Calculated properties

Ba<sub>4</sub>PdP<sub>2</sub> in I-42d, #122
functional: r2SCAN+rVV10
bulk modulus: 34 GPa

MgHg3Se4 in P-43m
functional: PBEsol
bulk modulus: 50 GPa

K<sub>2</sub>PtC<sub>2</sub> in P-3m1, #164
functional: r²SCAN
bulk modulus: 43 GPa

ZnInGeAs<sub>3</sub> in C222, #21
functional: r²SCAN
bulk modulus: 64 GPa